First-principles data

- (0 0 1)-oriented Ag3 F2 surface [C2/m]: DFT-r2SCAN adsorption energy of whole H2 in r2SCAN -0.09 eV